Compound  Symmetry  Functional  Result
livingstonite (HgSb4S8)  -  PBE  unit cell volume (104 atoms) 2684 Å³
Al2Pd6Pt3Ni5  C2, no. 5  PBEsol  unit-cell volume (32 atoms) 423.9 Å³; volume per atom 13.25 Å³
WRuO4  I41md, no. 109  HSE12s  unit cell volume (24 atoms) 257.8 Å³
Pt8Si  I4/mmm  r2SCAN  unit cell volume (18 atoms) 268.7 Å³